Crystal & Space group & Method & Magnetic moment [μB per formula unit] \\
\hline
Co4Be2Ge3 & R-3m & r2SCAN & 0.00 \\